PBE0 run on hafnon (hafnium(IV) silicate), F–vacancy complex (FO–VSi) (remark: F_O–v_Si can rearrange into a lower defect) finished: metastable (2-/3-) triple acceptor level above the valence band = 3.17 eV
HSE run on monoclinic HfO2 (P21/c), Si on Hf's site next to a vacancy of O (remark: some electrons of Si_Hf–v_O(-4) may be the host's own) finished: metastable (3-/4-) transition level above the valence band = 5.08 eV, metastable (3-/4-) transition level below the conduction band = 0.61 eV
r²SCAN run on quartz (silicon(IV) oxide) (P3221, trigonal), Ge–S complex (GeSi–SO) (remark: Ge_Si–S_O(+3) may not be converged; the host may rearrange around Ge_Si–S_O(+3)) finished: metastable (3+/2+) triple donor level above the valence band = -0.27 eV
r²SCAN run on HfZrO4 (Pc), vacancy of Hf next to a vacancy of O, an ordered alloy (remark: the host may rearrange around v_Hf–v_O(0)) finished: metastable (0/-) acceptor level above the valence band = 0.65 eV
r²SCAN run on beta-gallium sesquioxide (C2/m, monoclinic), Ti–vacancy complex (TiGa–VGa) finished: metastable (0/-) acceptor level above the valence band = 0.99 eV, metastable (-/2-) double acceptor level above the valence band = 0.75 eV
HSE run on monoclinic zirconium(IV) oxide (P21/c, monoclinic), N–Sc complex (NO–ScZr) (remark: N_O–Sc_Zr(0) is lower with its parts further apart) finished: metastable (+/0) donor level above the valence band = 2.26 eV, metastable (+/0) donor level below the conduction band = 2.94 eV, metastable (0/-) acceptor level above the valence band = 2.30 eV, metastable (0/-) acceptor level below the conduction band = 2.91 eV
r²SCAN run on sinoite (disilicon dinitride oxide), B–F complex (BSi–FO) finished: metastable (0/-) acceptor level above the valence band = 5.59 eV
PBE0 run on cubic scandium sesquioxide, Zr-for-Sc substitution (ZrSc) finished: metastable (+/0) donor level above the valence band = 5.62 eV, metastable (0/-) acceptor level above the valence band = 5.57 eV